Calculated properties

Calculations on Ru2SbAs3 in Pm with r²SCAN yield a modulus of elasticity in shear of 107 GPa, a Young modulus of 259 GPa, a Poisson ratio (ν) of 0.21, a D_calc of 8.42 g/cm³, a bulk modulus B of 148 GPa and an AU of 0.47.

Calculations on Sc3Te4 in R3m with r2SCAN+rVV10 yield a modulus of elasticity in shear of 18 GPa and a Young modulus of 46 GPa.

With r2SCAN+rVV10, we obtain for Sc2SbTe in R3m a modulus of elasticity in shear of 39.5 GPa, a Young modulus of 99.6 GPa, a Poisson ratio (ν) of 0.26, a D_calc of 5.53 g/cm³, a bulk modulus B of 68.8 GPa and an AU of 0.38.

With r2SCAN+rVV10, we obtain for YMgSb in I4/mmm a modulus of elasticity in shear of 39.6 GPa, a Young modulus of 99.3 GPa, a Poisson ratio (ν) of 0.25, a D_calc of 5.25 g/cm³, a bulk modulus B of 67.2 GPa and an AU of 0.77.

Calculations on ZnPt3O8 in R-3m with r2SCAN+rVV10 yield a modulus of elasticity in shear of 42.8 GPa, a Young modulus of 110 GPa, a Poisson ratio (ν) of 0.29, a D_calc of 9.30 g/cm³, a bulk modulus B of 57.0 GPa and an AU of 6.4.

Calculations on InSb4Te7 in P-3m1 with r2SCAN+rVV10 yield a modulus of elasticity in shear of 16.9 GPa, a Young modulus of 43.4 GPa, a Poisson ratio (ν) of 0.28, a D_calc of 6.43 g/cm³, a bulk modulus B of 31.8 GPa and an AU of 1.8.

With r²SCAN, we obtain for Hf2Te in C2/m a modulus of elasticity in shear of 42 GPa and a Young modulus of 109 GPa.

Calculations on Cs2RbAsTe3 in C2/c with r2SCAN+rVV10 yield a modulus of elasticity in shear of 7 GPa and a Young modulus of 18 GPa.

Calculations on La4SnSb2Te in I-4m2 with r2SCAN+rVV10 yield a modulus of elasticity in shear of 31.3 GPa, a Young modulus of 79.0 GPa, a Poisson ratio (ν) of 0.26, a D_calc of 6.25 g/cm³, a bulk modulus B of 55.6 GPa and an AU of 1.8.

With r²SCAN, we obtain for DyNiAl2 in Cmcm a modulus of elasticity in shear of 63.4 GPa, a Young modulus of 157 GPa, a Poisson ratio (ν) of 0.24, a D_calc of 6.50 g/cm³, a bulk modulus B of 97.2 GPa and an AU of 0.48.

Calculations on La2Rh4CuP3 in P-4m2 with r²SCAN yield a modulus of elasticity in shear of 59.4 GPa, a Young modulus of 159 GPa, a Poisson ratio (ν) of 0.34, a D_calc of 8.31 g/cm³, a bulk modulus B of 161 GPa and an AU of 0.15.

With r²SCAN, we obtain for LuAgSn in P-62m a modulus of elasticity in shear of 44 GPa and a Young modulus of 112 GPa.

With r2SCAN+rVV10, we obtain for MgAl2Se4 in R-3m a modulus of elasticity in shear of 20 GPa and a Young modulus of 51 GPa.

With r²SCAN, we obtain for BaSr2Ge3O9 in P-1 a modulus of elasticity in shear of 35 GPa and a Young modulus of 90 GPa.

With r²SCAN, we obtain for Sc8SiSe4S3 in R-3m a modulus of elasticity in shear of 56.6 GPa, a Young modulus of 141 GPa, a Poisson ratio (ν) of 0.24, a D_calc of 4.28 g/cm³, a bulk modulus B of 91.3 GPa and an AU of 0.72.

Calculations on NaBiS2 in R-3m with r²SCAN yield a modulus of elasticity in shear of 28 GPa and a Young modulus of 70 GPa.

With r2SCAN+rVV10, we obtain for 2H-CdI2 in P-3m1 a modulus of elasticity in shear of 9 GPa and a Young modulus of 24 GPa. Experimentally, it has a shear modulus of 8.51 GPa (CdI2 type, 298 K, Hill average from single-crystal constants, Brillouin scattering).

With r²SCAN, we obtain for Sr3Au2Sn3 in Cmcm a modulus of elasticity in shear of 29.8 GPa, a Young modulus of 74.8 GPa, a Poisson ratio (ν) of 0.25, a D_calc of 7.41 g/cm³, a bulk modulus B of 50.1 GPa and an AU of 0.11.

With r²SCAN, we obtain for ordered BaZnSn0.5Si0.5 in P-6m2 a modulus of elasticity in shear of 29.3 GPa, a Young modulus of 71.7 GPa, a Poisson ratio (ν) of 0.23, a D_calc of 5.20 g/cm³, a bulk modulus B of 43.1 GPa and an AU of 0.09.

Calculations on VWB2 in Amm2 with r²SCAN yield a modulus of elasticity in shear of 233 GPa, a Young modulus of 565 GPa, a Poisson ratio (ν) of 0.21, a D_calc of 11 g/cm³, a bulk modulus B of 326 GPa and an AU of 0.08.

Calculations on PdAg3 in I4/mmm with r²SCAN yield a modulus of elasticity in shear of 35 GPa and a Young modulus of 96 GPa.

Calculations on type-a KCuF3 with r²SCAN yield a modulus of elasticity in shear of 31.3 GPa, a Young modulus of 80.6 GPa, a Poisson ratio (ν) of 0.29, a D_calc of 4.00 g/cm³, a bulk modulus B of 60.1 GPa and an AU of 0.23.

Calculations on YHfAg4 in P4/mmm with r²SCAN yield a modulus of elasticity in shear of 36.6 GPa, a Young modulus of 98.3 GPa, a Poisson ratio (ν) of 0.34, a D_calc of 9.81 g/cm³, a bulk modulus B of 104 GPa and an AU of 3.7.

Calculations on La4Mn3RuSi4 in P-4m2 with r²SCAN yield a modulus of elasticity in shear of 38.2 GPa, a Young modulus of 94.7 GPa, a Poisson ratio (ν) of 0.24, a D_calc of 5.94 g/cm³, a bulk modulus B of 57.2 GPa and an AU of 1.1.